First-principles data

Crystal	Symmetry	Theory	Remark	Result
amorphous Si53Al40Zr7 oxide	-	r2SCAN+rVV10	a learned potential made the glass	electronic dielectric constant 2.49; ε(0) 5.71
BiTeBr on BiOBr	-	r2SCAN+rVV10	-	binding energy between the layers 9.89 meV/Å^2; interlayer distance 3.415 Å
HfEuS3	Pnma	r2SCAN meta-GGA	-	stiffness matrix element C44 31.6 GPa; stiffness matrix element C55 50.9 GPa; stiffness matrix element C66 48.9 GPa
BaTeF	C2/m	r2SCAN+rVV10	-	average volume per atom 27.6 Å3/atom